orthorhombic In1 K2 Li1 P2 [No. 72] was studied in r²SCAN+rVV10, where its total magnetic moment equals 0.00 μB/formula unit.
trigonal Ac1 S6 U1 Zr1 [No. 163] was studied in r²SCAN+rVV10, where its net magnetic moment equals 0.00 μB per formula unit.
Within r2SCAN meta-GGA, PtCo4 [I4/m] is found to have a net moment of 7.83 μB/formula unit.
tetragonal H2 Mn1 Ni3 [No. 123] was studied in r2SCAN meta-GGA, where its net magnetic moment equals 5.08 μB/formula unit.
Within r2SCAN meta-GGA, monoclinic Ga1 O9 V3 [No. 15] is found to have a total magnetic moment of 0.00 μB/formula unit.
orthorhombic Ca1 Nb2 O4 [No. 57] was studied in HSE06 hybrid DFT, where its magnetic moment equals 0.00 μB per formula unit.
Within r2SCAN meta-GGA, Hf2TiC3 [P-3m1] is found to have a magnetic moment of 0.00 μB/formula unit.
NiZnSn2O6 [R3] was studied in HSE06 hybrid DFT (remark: another spin order may be lower), where its net magnetisation per formula unit equals 2.0 μB.
Within r2SCAN meta-GGA, cubic Ca12 Pd6 Sn1 [No. 204] is found to have a net magnetic moment of 1.31 μB per formula unit.
Within r2SCAN meta-GGA, orthorhombic Er3 Si4 Zn4 [No. 71] (remark: 4f moments left out) is found to have a magnetic moment of 0.00 μB per formula unit.
Within DFT (PBEsol), Zr2Co2Ag [Immm] is found to have a magnetic moment of 0.23 μB/formula unit.
Within r2SCAN meta-GGA, CaNi6In6 [Immm] is found to have a net moment per formula unit of 0.59 μB.
Within r²SCAN+rVV10, MgMn2O4 [I41/amd] is found to have a total spin moment per formula unit of 0.00 μB.
Within r2SCAN meta-GGA, cubic F4 Mg1 Rb2 [No. 227] is found to have a magnetic moment of 0.00 μB per formula unit.
Within DFT (PBEsol), cubic Cu1 Mn2 Pt1 [No. 216] (remark: not the ground state) is found to have a net moment per formula unit of 7.03 μB.
Within r²SCAN+rVV10, Pd2Ag3Au4 [Cm] is found to have a magnetic moment of 0.00 μB/formula unit.
Ti2VCl6 [C2/m] was studied in r²SCAN+U+rVV10, where its net magnetic moment equals 0.00 μB/formula unit.
Within r2SCAN meta-GGA, cubic Fe1 O6 Sr2 Ti1 [No. 225] (remark: doubtful: the run may have ended in a false, metastable or unconverged electronic or spin state; other calculations of this phase find no net moment) is found to have a magnetic moment of 2.5 μB per formula unit.
hexagonal F3 Ti1 [No. 193] was studied in r²SCAN+rVV10, where its total spin moment per formula unit equals 0.00 μB.
triclinic Ca2 O7 V2 [No. 2] was studied in r2SCAN meta-GGA, where its total magnetic moment equals 0.01 μB/formula unit.
Within r²SCAN+rVV10, orthorhombic ZnCl2 is found to have a magnetic moment of 0.00 μB per formula unit.
Within r2SCAN meta-GGA, hexagonal Be3 Mn2 Os1 [No. 194] is found to have a net moment of 0.00 μB/formula unit.
Within DFT (PBEsol), monoclinic Bi1 Gd1 O3 [No. 8] (remark: other calculations of this phase find no net moment) is found to have a total spin moment of 7.0 μB per formula unit.
TcO3 [P6/mmm] was studied in r2SCAN meta-GGA (remark: the magnetic order is undecided), where its net moment per formula unit equals 0.37 μB.